Computed values

trigonal VZrS3Se (P3m1, No. 156), on the lattice of ZrSnS3Se
functional: PBEsol+DMFT
linear specific heat coefficient γ: 88.74 mJ/(mol K²)

a-Co0.88P0.12
functional: DFT (r2SCAN)
remark: a learned potential made the glass; some cells are partly ordered
vibrational entropy at 300 K: 3.51 k_B per atom
zero-point energy: 38.1 meV atom⁻¹

HfPd6Bi (P4/mmm)
functional: DFT (r2SCAN)
energy above the convex hull: 12 meV atom⁻¹
cohesion energy: 4.71 eV per atom
DOS at the Fermi level: 0.37 per eV per atom
bare electronic specific heat coefficient γ: 6.88 mJ/(mol K²)
density: 12.89 g cm⁻³
formation energy per atom including spin-orbit coupling: -0.532 eV per atom

tetragonal Ga2Pd2Mg (P4/mbm, No. 127)
functional: DFT (r2SCAN)
energy above the convex hull: 55 meV atom⁻¹
cohesion energy: 3.68 eV per atom
DOS at the Fermi level: 0.20 per eV per atom
bare electronic specific heat coefficient γ: 2.35 mJ/(mol K²)
density: 7.90 g cm⁻³

tetragonal SnAcCa2N (P4/mmm, No. 123)
functional: r2SCAN+rVV10
energy above the convex hull: 0.0 meV atom⁻¹
cohesion energy: 4.42 eV per atom
DOS at the Fermi level: 0.03 per eV per atom
bare electronic specific heat coefficient γ: 0.30 mJ/(mol K²)
density: 5.69 g cm⁻³
formation energy per atom including spin-orbit coupling: -1.121 eV per atom

tetragonal ordered ScMg0.2Zn0.8 (P4/mmm, No. 123)
functional: DFT (r2SCAN)
energy above the convex hull: 4 meV atom⁻¹
cohesion energy: 3.10 eV per atom
DOS at the Fermi level: 0.85 per eV per atom
bare electronic specific heat coefficient γ: 4.02 mJ/(mol K²)
density: 4.36 g cm⁻³

hexagonal Co3Si (P63/mmc, No. 194)
functional: DFT (r2SCAN)
energy above the convex hull: 96 meV atom⁻¹
cohesion energy: 4.86 eV per atom
DOS at the Fermi level: 0.57 per eV per atom
bare electronic specific heat coefficient γ: 5.36 mJ/(mol K²)
density: 8.03 g cm⁻³

rhombohedral Ni6V (R-3m, No. 166)
functional: DFT (r2SCAN)
energy above the convex hull: 117 meV atom⁻¹
cohesion energy: 4.67 eV per atom
DOS at the Fermi level: 0.92 per eV per atom
bare electronic specific heat coefficient γ: 15.12 mJ/(mol K²)
density: 8.90 g cm⁻³